DFT results

LDA+U predicts that ZnNiFe₄O₈ in No. 160 has a magnetic moment per formula unit of 22.00 μB. r2SCAN+rVV10 predicts that cubic perovskite strontium ferrate(IV) in No. 221 has a magnetic moment per formula unit of 3.88 μB.